DFT results

SnPtSSe3 (space group P3m1, #156) by optB88-vdW => volume of the unit cell (Z = 1) 139.6 Å³
Zr3C2P (space group P63/mmc, #194) by hybrid DFT (HSE06) => volume of the unit cell 176.0 Å³, number of formula units Z 2
monoclinic CoGe by PET-OMat-S (machine-learned potential) => volume of the unit cell (Z = 8) 214.3 Å³
rock-salt GeS (space group Fm-3m, #225) by DFT (PBEsol) => volume of the unit cell 152.1 Å³, number of formula units Z 4
Rb4Mg3Hg3Te8 (space group C2, #5) by r²SCAN+rVV10 => volume of the unit cell 1292 Å³, number of atoms in the cell 36
BiInNi2O6 (space group R3, #146) by DFT (PBEsol) => volume of the unit cell (hexagonal axes) 322.2 Å³, number of atoms in the cell 30
In3GaAsBi3 (space group Pmm2, #25) by DFT (PBEsol) => volume of the unit cell 270.0 Å³, number of formula units Z 1, volume per atom 33.75 Å³
Hg3Zn5S6Te2 (space group P3m1, #156) by Stillinger-Weber (force field) => volume of the unit cell 382.3 Å³, number of formula units Z 1
Lu4CoNi2 (space group P-3) by DFT (PBE) => volume of the unit cell 420.6 Å³, number of atoms in the cell 21
Pb3CdSeTe3 (space group Amm2, #38) by r²SCAN+rVV10 => volume of the unit cell (16 atoms) 503.9 Å³
HfPt8 (space group I4/mmm, #139) by DFT (r2SCAN) => volume of the unit cell (18 atoms) 281.5 Å³
ordered Ge0.2Si0.8C (space group Cm, #8) by DFT (r2SCAN) => volume of the unit cell (20 atoms) 219.4 Å³
beta-CoGa by DFT (PBEsol) => volume of the unit cell (Z = 1) 22.94 Å³
Na2UTiO6 (space group R3, #146) by HSEsol => volume of the unit cell (hexagonal axes) 393.3 Å³, number of atoms in the cell 30
ZnGaAl4 (space group P21/m, #11) by DFT (r2SCAN) => volume of the unit cell 190.8 Å³, number of formula units Z 2
BaGa (space group R-3m) by hybrid DFT (HSE06) => volume of the unit cell (hexagonal axes) 478.1 Å³, number of atoms in the cell 12
InAl4Sb4P (space group Cm) by SevenNet-l3i5 (machine-learned potential) => volume of the unit cell 583.3 Å³, number of atoms in the cell 20
HfVInN (space group P-3m1, #164) by hybrid DFT (HSE06) => volume of the unit cell 119.8 Å³, number of formula units Z 2
SrPbTi2O6 (space group P4/mmm, #123) by PET-OMat-S (machine-learned potential) => volume of the unit cell 123.9 Å³, number of atoms in the cell 10
MgHgBi (space group F-43m) by DFT (PBEsol) => volume of the unit cell 333.3 Å³, number of atoms in the cell 12
Ru by vdW-DF-cx => volume of the unit cell 26.78 Å³, number of atoms in the cell 2, volume per atom 13.39 Å³
TiMo3N4 (space group Fmm2) by DFT (r2SCAN) => volume of the unit cell 951.4 Å³, number of formula units Z 12
AuBiSn2O6 (space group Pmm2, #25) by DFT (PBE) => volume of the unit cell 144.1 Å³, number of atoms in the cell 10
NbW3S4Se4 (space group Pm) by PBE+D3(BJ) => volume of the unit cell (Z = 1) 226.8 Å³, volume per atom 18.90 Å³
VRu5 (space group P1, #1) by DFT (PBEsol) => volume of the unit cell (Z = 1) 79.60 Å³
PbGeCl4 (space group Pmn21, #31) by RPBE => volume of the unit cell (Z = 2) 438.0 Å³
Cs2Pb2Si2O7 (space group P-3m1, #164) by DFT (r2SCAN) => volume of the unit cell 243.9 Å³, number of atoms in the cell 13
Cu2Ga2Te3S (space group C2, #5) by DFT (r2SCAN) => volume of the unit cell 398.6 Å³, number of formula units Z 2
NbCrC2 (space group R-3m, #166) by DFT (r2SCAN) => volume of the unit cell (hexagonal axes) 122.3 Å³, number of atoms in the cell 12
NaPN2 (space group Fd-3m, #227) by hybrid DFT (HSE06) => volume of the unit cell (Z = 8) 394.7 Å³, volume per atom 12.33 Å³
C15H30InN3O3S3 (space group P-1, #2) by PET-MAD-S 1.6+D3(BJ) (machine-learned potential) => volume of the unit cell 1083 Å³, number of formula units Z 2
HfTi2Cu2NiAl3 (space group Amm2, #38) by hybrid DFT (HSE06) => volume of the unit cell (Z = 2) 269.5 Å³, volume per atom 14.97 Å³